DFT results

Al₂PSb in P3m1; PET-OMAD-S (machine-learned potential); cell volume V (4 atoms) 97.85 Å³; volume per atom 24.46 Å³